{"compound": "AuIn", "space_group": "I41/amd, no. 141", "method": "GGA-PBEsol", "lowest optical phonon at the zone centre (negative if imaginary) [cm⁻¹]": 38.53}
{"compound": "PtS6VZr", "space_group": "P3m1, no. 156", "system": "same cell size and shape as HfZrPtS6", "method": "rVV10", "lowest optical phonon at the zone centre (negative if imaginary) [cm⁻¹]": -166.6}
{"compound": "zircon-type scandium vanadate", "space_group": "I41/amd, no. 141", "method": "GGA-PBEsol", "lowest optical phonon at the zone centre (negative if imaginary) [cm⁻¹]": 99.96}
{"compound": "GePdTe", "space_group": "Pmn21, no. 31", "method": "PET-MAD-S 1.6 (machine-learned potential)", "lowest optical phonon at the zone centre (negative if imaginary) [cm⁻¹]": 81.76}
{"compound": "Cu2MgSeSiTe3", "space_group": "Cm, no. 8", "system": "(001) plane strained biaxially by +1.5%", "method": "PET-MAD-S 1.6 (machine-learned potential)", "lowest optical phonon at the zone centre (negative if imaginary) [cm⁻¹]": 55.22}
{"compound": "cubic calcium metasilicate perovskite", "space_group": "Pm-3m, no. 221", "system": "uniaxial strain ε = +2% along [001]", "measured": "unstrained CaSiO3 (wollastonite, P-1): refractive index = 1.632 (at 589 nm, single listed value), size of the birefringence = 0.014 (at 589 nm, gamma minus alpha)", "method": "DFT-LDA", "lowest optical phonon at the zone centre (negative if imaginary) [cm⁻¹]": 206.4, "mean electronic relative permittivity": 3.825, "long-wavelength refractive index (mean over directions)": 1.956, "birefringence (extraordinary less ordinary index)": 0.010}
{"compound": "antiferrodistortive strontium titanate", "method": "HSE", "remark": "doubtful: two programs disagree under PBEsol", "lowest optical phonon at the zone centre (negative if imaginary) [cm⁻¹]": -104.0}
{"compound": "Zr2Ag3", "space_group": "P4/nmm", "system": "+1% biaxial strain in the (100) plane", "method": "PET-MAD-S 1.6 (machine-learned potential)", "lowest optical phonon at the zone centre (negative if imaginary) [cm⁻¹]": 50.87}
{"compound": "AgGeY", "space_group": "P63mc, no. 186", "method": "HSE", "lowest optical phonon at the zone centre (negative if imaginary) [cm⁻¹]": 89.28}
{"compound": "B7NP6", "space_group": "R3", "system": "on the lattice of B7NAs6", "method": "GGA-PBEsol", "lowest optical phonon at the zone centre (negative if imaginary) [cm⁻¹]": 289.4, "mean electronic relative permittivity": 9.301, "long-wavelength refractive index (mean over directions)": 3.050, "birefringence (extraordinary less ordinary index)": 0.007}
{"compound": "Ga5NiTaTi", "space_group": "P4/mmm, no. 123", "method": "SevenNet-0 (machine-learned potential)", "lowest optical phonon at the zone centre (negative if imaginary) [cm⁻¹]": -107.2}
{"compound": "ordered Ga0.4Al0.6N", "space_group": "I4/mmm, no. 139", "system": "at 6 GPa", "method": "GGA-PBEsol", "lowest optical phonon at the zone centre (negative if imaginary) [cm⁻¹]": 147.3, "mean lattice thermal conductivity at 300 K [W/(m K)]": 29.59, "lattice thermal conductivity across the c axis at 300 K [W/(m K)]": 32.56, "mean lattice thermal conductivity at 300 K with a single isotope of each element [W/(m K)]": 29.79}
{"compound": "Si", "space_group": "C2/m", "system": "at 0.5 GPa", "measured": "Si (diamond cubic, Fd-3m) at ambient pressure: thermal conductivity = 150 W/(m K) (300 K)", "method": "r²SCAN", "lowest optical phonon at the zone centre (negative if imaginary) [cm⁻¹]": 97.62, "mean lattice thermal conductivity at 300 K [W/(m K)]": 64.28, "mean lattice thermal conductivity at 300 K with a single isotope of each element [W/(m K)]": 66.90}
{"compound": "strontium orthogermanate", "space_group": "P21/m, no. 11", "method": "r²SCAN", "lowest optical phonon at the zone centre (negative if imaginary) [cm⁻¹]": -33.22, "mean electronic relative permittivity": 3.076, "long-wavelength refractive index (mean over directions)": 1.754}
{"compound": "ordered Mg0.5Hg0.25Zn0.25Te", "space_group": "Pmm2, no. 25", "system": "(100) plane strained biaxially by +1.6%", "method": "GGA-PBEsol", "lowest optical phonon at the zone centre (negative if imaginary) [cm⁻¹]": 26.85}
{"compound": "Mo2IrSi3", "space_group": "P4/mmm", "system": "+3% biaxial strain in the (110) plane", "method": "PET-OMat-S (machine-learned potential)", "lowest optical phonon at the zone centre (negative if imaginary) [cm⁻¹]": -40.77}
{"compound": "Ca2In2S5", "space_group": "P-3m1, no. 164", "system": "(0001) plane strained biaxially by +0.8%", "method": "HSE06+D3", "lowest optical phonon at the zone centre (negative if imaginary) [cm⁻¹]": 25.03}
{"compound": "B2Ga4PSb5", "space_group": "P3m1, no. 156", "method": "GGA-PBEsol", "lowest optical phonon at the zone centre (negative if imaginary) [cm⁻¹]": 33.32}
{"compound": "Au2InScSi2", "space_group": "P-6m2, no. 187", "method": "PET-OMAD-S (machine-learned potential)", "lowest optical phonon at the zone centre (negative if imaginary) [cm⁻¹]": 69.34}
{"compound": "Co3NPd", "space_group": "Pm-3m, no. 221", "method": "HSE", "lowest optical phonon at the zone centre (negative if imaginary) [cm⁻¹]": 153.3}
{"compound": "β-nickel monoaluminide", "system": "uniaxial strain ε = -2% along [110]", "method": "r²SCAN", "lowest optical phonon at the zone centre (negative if imaginary) [cm⁻¹]": 301.4}
{"compound": "thorium nitride bromide", "space_group": "P4/nmm, no. 129", "method": "DFT-LDA", "remark": "doubtful: it relaxed to a cell whose proportions differ from the given one's by over 8%", "lowest optical phonon at the zone centre (negative if imaginary) [cm⁻¹]": 84.35}
{"compound": "silver aluminum selenide", "space_group": "P42/m, no. 84", "method": "GGA-PBEsol", "lowest optical phonon at the zone centre (negative if imaginary) [cm⁻¹]": 28.32}
{"compound": "calcium pyroantimonate", "space_group": "C2/m, no. 12", "method": "r²SCAN", "lowest optical phonon at the zone centre (negative if imaginary) [cm⁻¹]": 84.54, "mean electronic relative permittivity": 3.113, "long-wavelength refractive index (mean over directions)": 1.764}
{"compound": "BeCdSSe", "space_group": "P3m1, no. 156", "method": "GGA-PBEsol", "lowest optical phonon at the zone centre (negative if imaginary) [cm⁻¹]": 72.54}
{"compound": "AsClS", "space_group": "P3m1, no. 156", "system": "same cell size and shape as SbSCl", "method": "HSE06+D3(BJ)", "lowest optical phonon at the zone centre (negative if imaginary) [cm⁻¹]": -83.65}
{"compound": "ordered Mg0.5Zn0.5Se", "space_group": "P3m1, no. 156", "system": "at 1.5 GPa", "method": "GGA-PBEsol", "lowest optical phonon at the zone centre (negative if imaginary) [cm⁻¹]": 46.98, "mean lattice thermal conductivity at 300 K [W/(m K)]": 9.920, "lattice thermal conductivity across the c axis at 300 K [W/(m K)]": 10.59, "lattice thermal conductivity along the c axis at 300 K [W/(m K)]": 8.576, "mean lattice thermal conductivity at 300 K with a single isotope of each element [W/(m K)]": 10.40}
{"compound": "AsCuS", "space_group": "P-3m1, no. 164", "system": "(10-10) plane strained biaxially by -1.6%", "method": "GGA-PBEsol", "lowest optical phonon at the zone centre (negative if imaginary) [cm⁻¹]": 49.23}
{"compound": "anti-Ruddlesden–Popper Bi2Ca4O", "method": "BLYP", "lowest optical phonon at the zone centre (negative if imaginary) [cm⁻¹]": -42.80}
{"compound": "Mg2BeCd3Te6", "space_group": "P3m1", "method": "PET-OMat-S (machine-learned potential)", "lowest optical phonon at the zone centre (negative if imaginary) [cm⁻¹]": 20.21, "mean lattice thermal conductivity at 300 K [W/(m K)]": 2.224, "lattice thermal conductivity across the c axis at 300 K [W/(m K)]": 2.292, "lattice thermal conductivity along the c axis at 300 K [W/(m K)]": 2.088, "mean lattice thermal conductivity at 300 K with a single isotope of each element [W/(m K)]": 2.257}
{"compound": "In3GaSe2S2", "space_group": "Cm", "system": "at 3 GPa", "method": "PET-OMAD-S+D3(BJ) (machine-learned potential)", "lowest optical phonon at the zone centre (negative if imaginary) [cm⁻¹]": 48.03}
{"compound": "AgHgInS3", "space_group": "Cm, no. 8", "method": "r²SCAN", "lowest optical phonon at the zone centre (negative if imaginary) [cm⁻¹]": 18.28}